Computed values

According to MACE-MPA-0 (machine-learned potential), tetragonal BaBe2As2 (barium beryllium arsenide) (space group I4/mmm) has a lowest optical phonon at the zone centre (negative if imaginary) of 86.42 cm⁻¹. At the hybrid DFT (HSE06) level, monoclinic Li3AsSe3S (space group Cm) shows a lowest optical phonon at the zone centre (negative if imaginary) of 63.81 cm⁻¹. At the DFT (PBEsol) level, tetragonal In2Al2NSb3 (space group P-4m2) shows a lowest optical phonon at the zone centre (negative if imaginary) of 33.97 cm⁻¹. According to DFT (PBEsol), tetragonal barium indium oxide (space group I-42m) has a lowest optical phonon at the zone centre (negative if imaginary) of 96.27 cm⁻¹, a mean electronic relative permittivity of 4.625, a long-wavelength refractive index (mean over directions) of 2.151 and a birefringence (extraordinary less ordinary index) of -0.025. According to rev-vdW-DF2, hexagonal Sr-Pt-In compound SrPt3In2 (space group P6/mmm) (keeping the SrPt3Al2 lattice) has a lowest optical phonon at the zone centre (negative if imaginary) of 16.94 cm⁻¹. At the N12 level, tetragonal BeCd3S4 (beryllium cadmium sulfide) (space group I-42m) shows a lowest optical phonon at the zone centre (negative if imaginary) of 67.83 cm⁻¹. According to SevenNet-0 (machine-learned potential), tetragonal Ba-Mg-In compound BaMgIn3 (space group I-4m2) (-0.5% (001) biaxial strain) has a lowest optical phonon at the zone centre (negative if imaginary) of 26.45 cm⁻¹. According to PET-MAD-S 1.6 (machine-learned potential), orthorhombic Pt-Cu-In compound Pt2CuIn (space group Cmmm) has a lowest optical phonon at the zone centre (negative if imaginary) of 26.18 cm⁻¹. At the DFT (PBEsol) level, tetragonal Ba2MnZn2As2O2 (space group I4/mmm) (+0.5% (001) biaxial strain) shows a lowest optical phonon at the zone centre (negative if imaginary) of 60.76 cm⁻¹. According to DFT (LDA), tetragonal H4NBr (uniaxially strained by +1.5% along [100]) has a lowest optical phonon at the zone centre (negative if imaginary) of 73.55 cm⁻¹. According to DFT (r2SCAN), fct iron platinum (uniaxially strained by +3% along [100]) has a lowest optical phonon at the zone centre (negative if imaginary) of 159.3 cm⁻¹. According to hybrid DFT (HSE06), orthorhombic Hf3Se (hafnium selenide) (space group Cmcm) has a lowest optical phonon at the zone centre (negative if imaginary) of 72.86 cm⁻¹. At the PET-OMat-S (machine-learned potential) level, zinc blende beryllium sulphide (space group F-43m) (+2% uniaxial deformation along [001], cell otherwise fixed) shows a lowest optical phonon at the zone centre (negative if imaginary) of 539.7 cm⁻¹. At the DFT (PBEsol) level, orthorhombic Sc-Co-Al compound Sc2Co2Al (space group Immm) shows a lowest optical phonon at the zone centre (negative if imaginary) of 143.2 cm⁻¹. According to DFT (PBEsol), ScIrRh6 (space group Fm-3m) has a lowest optical phonon at the zone centre (negative if imaginary) of 119.0 cm⁻¹, an electron-phonon coupling constant λ of 0.335 and an electrons' mean free path at 300 K of 8.184 nm. According to DFT (r2SCAN), Co2HfSi2 (space group I4/mmm) has a lowest optical phonon at the zone centre (negative if imaginary) of 142.4 cm⁻¹.